Computed values

## amorphous Ni₄₈Zr₂₇P₂₅ (at.%)
r²SCAN results
remark: a learned potential made the glass
volumetric mass density: 7.150 g/cc
energy of formation ΔE_f: -0.757 eV/atom

## amorphous (Al₂O₃)₀.₂₅(HfO₂)₀.₄₆₂(SiO₂)₀.₂₈₇
r2SCAN+rVV10 results
remark: a learned potential made the glass
volumetric mass density: 5.572 g/cc
modulus of elasticity in tension: 121.253 GPa
average cation CN: 5.019
mean bond length ⟨d⟩: 1.915 angstrom
energy of formation ΔE_f: -3.330 eV/atom

## Mn₂Fe₄Ga₂C (P4/mmm)
r²SCAN results
ρ_calc: 7.40 g/cc
E_compound − E_competing phases: 42 meV/atom
atomisation energy per atom: 4.36 eV/atom
total density of states (TDOS) at E_F: 0.50 per eV per atom

## Na₄Si₃B₃O₁₂Br (P-43n)
r2SCAN+rVV10 results
ρ_calc: 2.75 g/cc
E_compound − E_competing phases: 27 meV/atom
atomisation energy per atom: 5.85 eV/atom

## zeta′-Ag₂Ga
MS2 results
ρ_calc: 9.70 g/cc
total density of states (TDOS) at E_F: 0.29 per eV per atom

## amorphous Ge27Ga6Si6Te51.2Se9.8
a learned potential results
volumetric mass density: 4.977 g/cc
atomic number density: 30.410 atoms/nm³
MCN: 2.876

## MgLaAg₂Ga₂ (P-3m1)
r²SCAN results
ρ_calc: 6.798 g/cc
mean nearest-neighbor separation: 2.768 angstrom
lattice parameter along the a axis: 4.481 angstrom
lattice parameter c: 7.282 angstrom
average of the 10 shortest interatomic distances from the Ga site: 2.977 angstrom

## CdSb₂ (I4₁22)
r2SCAN+rVV10 results
ρ_calc: 6.27 g/cc
E_compound − E_competing phases: 20 meV/atom
atomisation energy per atom: 2.34 eV/atom

## CaCoGe2O6 (C2/c)
r2SCAN+U results
ρ_calc: 4.72 g/cc
E_compound − E_competing phases: -1 meV/atom

## amorphous (Al₂O₃)₀.₁₁₇(SiO₂)₀.₁₁₂(TeO₂)₀.₇₇₁
r2SCAN+rVV10 results
remark: a learned potential made the glass
density d: 4.83 g/cc

## amorphous Zr₀.₅₄Y₀.₄₆O₁.₆₄N₀.₀₈₆
r2SCAN+rVV10 results
remark: a learned potential made the glass
density d: 5.25 g/cc

## TaF₄ (I4/mmm)
r2SCAN+D4 results
ρ_calc: 6.43 g/cc
E_compound − E_competing phases: 122 meV/atom

## Cu₂GaO₂(BO₃) (P2₁/c)
r²SCAN results
ρ_calc: 5.57 g/cc
atomisation energy per atom: 5.02 eV/atom

## amorphous Si52Y29K13Ca6 oxide
r2SCAN+rVV10 results
remark: a learned potential made the glass
volumetric mass density: 3.272 g/cc
modulus of elasticity in tension: 69.995 GPa
average cation CN: 5.306
mean bond length ⟨d⟩: 2.170 angstrom
energy of formation ΔE_f: -3.237 eV/atom

## MoWB (P4/nbm), periodic 2/2 multilayer
r²SCAN results
ρ_calc: 13.18 g/cc
mean nearest-neighbor separation: 2.372 angstrom
lattice parameter along the a axis: 5.547 angstrom
lattice parameter c: 9.520 angstrom
average distance d_avg from W to the 15 nearest atoms: 2.757 angstrom
average distance d_avg from Mo to the 15 nearest atoms: 2.757 angstrom

## BiCuTe₂ (P3m1)
r²SCAN results
ρ_calc: 7.39 g/cc
E_compound − E_competing phases: 39 meV/atom
atomisation energy per atom: 2.84 eV/atom

## TaFePd₄ (Cmmm)
GGA-PBEsol results
ρ_calc: 12.76 g/cc
mean nearest-neighbor separation: 2.669 angstrom
lattice parameter along the a axis: 3.861 angstrom
unit-cell edge length b: 11.54 angstrom
lattice parameter c: 3.870 angstrom
average of the 12 shortest interatomic distances from the Ta site: 2.694 angstrom

## TiMo4S8 (F-43m)
r²SCAN results
ρ_calc: 4.80 g/cc
E_compound − E_competing phases: 55 meV/atom
atomisation energy per atom: 4.91 eV/atom

## NaCl-type BaPo
r²SCAN results
ρ_calc: 6.16 g/cc
E_compound − E_competing phases: -281 meV/atom
atomisation energy per atom: 3.99 eV/atom
lab value: density = 6.3 g/cm³ (halite type)

## Ca₃SnO₄ (P2₁/m)
r²SCAN results
ρ_calc: 4.29 g/cc
E_compound − E_competing phases: 135 meV/atom
atomisation energy per atom: 5.28 eV/atom

## Sc₂In₂Se (R-3m)
r²SCAN results
ρ_calc: 5.52 g/cc
E_compound − E_competing phases: 161 meV/atom
atomisation energy per atom: 3.93 eV/atom
total density of states (TDOS) at E_F: 0.63 per eV per atom

## MnAgAu4 (P4/mmm)
r²SCAN results
remark: elastically unstable
ρ_calc: 15.3 g/cc

## Hg₂As₃P (P2₁2₁2₁)
r²SCAN results
ρ_calc: 6.95 g/cc
atomisation energy per atom: 2.11 eV/atom

## Ti6AlSn (P-6m2)
r²SCAN results
ρ_calc: 5.21 g/cc
E_compound − E_competing phases: 21 meV/atom
atomisation energy per atom: 4.67 eV/atom
total density of states (TDOS) at E_F: 0.67 per eV per atom

## CuGaP (F-43m)
r2SCAN+rVV10 results
ρ_calc: 5.66 g/cc
E_compound − E_competing phases: 510 meV/atom
atomisation energy per atom: 3.40 eV/atom
total density of states (TDOS) at E_F: 0.58 per eV per atom

## Mg₈VO₉ (I4/mmm)
r²SCAN results
ρ_calc: 3.83 g/cc
E_compound − E_competing phases: 10 meV/atom
atomisation energy per atom: 5.32 eV/atom

## YNiAl₅ (P4/mmm)
r²SCAN results
ρ_calc: 3.91 g/cc
E_compound − E_competing phases: 42 meV/atom
atomisation energy per atom: 4.30 eV/atom
total density of states (TDOS) at E_F: 0.29 per eV per atom

## ZrNbGa (P63/mmc)
r²SCAN results
ρ_calc: 7.67 g/cc
E_compound − E_competing phases: 61 meV/atom
atomisation energy per atom: 5.43 eV/atom
total density of states (TDOS) at E_F: 0.42 per eV per atom

## Ga3AlN4 (Cm)
r²SCAN results
ρ_calc: 5.43 g/cc
E_compound − E_competing phases: 4 meV/atom
atomisation energy per atom: 4.78 eV/atom

## Pb₃Si₄Ge (Pm)
r²SCAN results
ρ_calc: 6.141 g/cc
mean nearest-neighbor separation: 2.504 angstrom
lattice parameter along the a axis: 6.226 angstrom
unit-cell edge length b: 4.080 angstrom
lattice parameter c: 8.586 angstrom
conventional unit-cell parameter β: 90.04 degrees

## ScHf₅S₈ (C2/m)
r²SCAN results
ρ_calc: 7.42 g/cc
E_compound − E_competing phases: 76 meV/atom
atomisation energy per atom: 6.00 eV/atom
total density of states (TDOS) at E_F: 0.43 per eV per atom

## LaGa₃O₃ (Pmma)
r²SCAN results
ρ_calc: 5.27 g/cc
E_compound − E_competing phases: 191 meV/atom
atomisation energy per atom: 4.92 eV/atom
total density of states (TDOS) at E_F: 0.06 per eV per atom